Calculated properties

Within r²SCAN+U, elpasolite Cs2KVF6 is found to have a Li storage capacity down to 1.5 V of 0 mAh/g.